First-principles data

r2SCAN+rVV10 predicts that zinc blende ZnPo has a total magnetic moment per atom of 0.0 Bohr magnetons per atom. r2SCAN+U predicts that MnIrF6 in P-1 has a total magnetic moment per atom of 0.0 Bohr magnetons per atom. r2SCAN+U predicts that Cs2NaCrCl6 in Fm-3m has a total magnetic moment per atom of 0.0 Bohr magnetons per atom. r2SCAN+D4 predicts that LuSeI in Pmmn has a total magnetic moment per atom of 0.0 Bohr magnetons per atom. r²SCAN gives PrPdSb in P63mc (remark: 4f moments left out) a total magnetic moment per atom of 0.0 Bohr magnetons per atom. r²SCAN predicts that LiPt3BeZn in P3m1 has a total magnetic moment per atom of 0.0 Bohr magnetons per atom. r2SCAN+rVV10 gives Sr4Ga3GeN2 in Pm a total magnetic moment per atom of 0.0 Bohr magnetons per atom. r2SCAN+rVV10 gives niobium oxytrichloride (NbOCl3) in P-421m a total magnetic moment per atom of 0.0 Bohr magnetons per atom. r²SCAN predicts that Cd4Al6O12Se in I-43m has a total magnetic moment per atom of 0.0 Bohr magnetons per atom. r²SCAN predicts that Na2MnTa3O8 in R3m has a total magnetic moment per atom of 0.1 Bohr magnetons per atom. r2SCAN+rVV10 gives SrLuCuTe3 in Cmcm a total magnetic moment per atom of 0.0 Bohr magnetons per atom. r²SCAN predicts that SrTh(O2)3 in Pm-3 has a total magnetic moment per atom of 0.0 Bohr magnetons per atom. HSE06 predicts that barium zincate (BaZnO2) in P3121 has a total magnetic moment per atom of 0.0 Bohr magnetons per atom. r2SCAN+rVV10 predicts that BaPtH4 in Immm has a total magnetic moment per atom of 0.0 Bohr magnetons per atom. r2SCAN+rVV10 predicts that La6ThIn in Fm-3m has a total magnetic moment per atom of 0.0 Bohr magnetons per atom. r2SCAN+rVV10 predicts that NaLiGa2Te4 in C2/c has a total magnetic moment per atom of 0.0 Bohr magnetons per atom. r2SCAN+rVV10 gives RaHgO2 in R-3m a total magnetic moment per atom of 0.0 Bohr magnetons per atom. r²SCAN gives ZnMn2Te4 in Fd-3m a total magnetic moment per atom of 1.1 Bohr magnetons per atom. r²SCAN gives Cs2Ca2W3O12 in P213 a total magnetic moment per atom of 0.0 Bohr magnetons per atom. r2SCAN+U gives RbKMn2F6 in Fm-3m a total magnetic moment per atom of 0.0 Bohr magnetons per atom. r²SCAN predicts that Th4Ni3Ir in Pmc21 has a total magnetic moment per atom of 0.0 Bohr magnetons per atom. r²SCAN gives LiSb3O4Br2 in P1 a total magnetic moment per atom of 0.0 Bohr magnetons per atom. PBEsol predicts that SrCaAl2Ge2 in P-6m2 has a total magnetic moment per atom of 0.0 Bohr magnetons per atom. r2SCAN+U predicts that manganese pyroarsenate (Mn2As2O7) in C2 has a total magnetic moment per atom of 0.0 Bohr magnetons per atom.